Computed values

r2SCAN meta-GGA run on Fe2Pd9Sc in #123 finished: minimum Fe–Pd interatomic distance = 2.72 Å, Pd–Pd nearest-neighbor distance = 2.72 Å, minimum Sc–Pd interatomic distance = 2.76 Å
r2SCAN+rVV10 with HSE06 band edges run on Cu2Ga2STe3 in #5, copper vacancy, defect formation energy minimized over growth conditions finished: formation energy with the Fermi level at midgap = -0.28 eV
r2SCAN+rVV10 run on Br2HgTl2 in #11 finished: energy above hull (E_hull) = 86 meV per atom, energy of cohesion = 2.36 eV/atom, crystallographic density Dx = 7.66 g/cc, SOC-corrected formation energy = -0.603 eV/atom
DFT-LDA run on As6Pt4Sr in #15 finished: theoretical energy of the lowest unoccupied state relative to the highest occupied state = 0.110 eV
r2SCAN+rVV10 run on TaNi2Se2S in P21/m finished: minimum Ni–S interatomic distance = 2.22 Å, minimum Ni–Se interatomic distance = 2.35 Å, minimum Ta–S interatomic distance = 2.35 Å
r2SCAN meta-GGA run on La5CoSi2 in Pbam finished: ratio of absorption cross-section to particle volume for a small sphere suspended in water at wavelengths of 400 to 700 nm = 15 μm²/μm³, ratio of absorption cross-section to particle volume for a small sphere suspended in water at wavelengths of 700 to 1350 nm = 5.5 μm²/μm³
r2SCAN+rVV10 run on In5P3Te3 in Pmm2 finished: average Bader charge of In = 0.89 e, average Bader charge of P = -0.95 e, average Bader charge of Te = -0.54 e
r2SCAN meta-GGA run on TaVW6 in #123 (remark: metallic, and in good metals electrons carry most of the heat) finished: Pugh's ratio B/G = 2.28, compressional wave velocity = 5.12 km/s, transverse speed of sound = 2.70 km/s, Debye-averaged speed of sound = 3.01 km/s, Debye temperature (ΘD) = 358 K, amorphous limit of the lattice thermal conductivity = 0.93 W/(m·K)
r2SCAN+rVV10 run on B75N25 glass (density 3.126 g/cm³) (remark: a learned potential made the glass) finished: E-modulus = 614.709 GPa, average number of nearest neighbors per atom = 4.988, avg. bond length = 1.666 Å, E_form = -0.235 eV/atom, scalar pressure = 24.354 GPa
r2SCAN+rVV10 run on Cu2ZnSnTe2Se2 in Fmm2 finished: average volume per atom = 25.4 A^3/atom
r2SCAN + spin-orbit coupling run on Ca3N2 in #12, hole-type charge carriers finished: thermopower S with 1e+18 carriers/cm³ at 600 K = 691 uV/K, thermopower S with 1e+19 carriers/cm³ at 600 K = 493 uV/K, thermopower S with 1e+20 carriers/cm³ at 600 K = 297 uV/K, thermopower S with 1e+21 carriers/cm³ at 600 K = 123 uV/K
r2SCAN meta-GGA run on Ga3In2P3S3 in #25, at 300 kelvin finished: median speed of the phonons responsible for heat conduction along the hardest heat-flow direction = 1.3 km/s, τ_median of heat carriers along the axis of smallest κ = 32 ps